1. Ra2LuSbO6 (Fm-3m): r2SCAN formation energy from the elements -2.87 eV/atom
2. AgBiCu2Te4 (I-42m, tetragonal): r2SCAN formation energy from the elements -0.08 eV/atom
3. BiSbNb2Cl16 (C2, monoclinic): MACE-MPA-0+D3(BJ) (machine-learned potential) formation energy from the elements -1.30 eV/atom
4. Sr3Co2N3 (I4/mmm, tetragonal): r2SCAN formation energy from the elements -0.66 eV/atom
5. CrVO4-type iron vanadate: PBE+U formation energy from the elements -2.07 eV/atom [experimental value: FeVO4 (P-1): formation enthalpy -277.72 kcal/mol (298 K)]
6. CsCl-type cobalt aluminide: r2SCAN formation energy from the elements -0.54 eV/atom [experimental value: formation enthalpy -26.4 kcal/mol (CsCl type)]
7. NbAs2 (C2/m): r2SCAN formation energy from the elements -0.61 eV/atom
8. RhCu3 (Cmmm, orthorhombic): PBEsol formation energy from the elements 0.04 eV/atom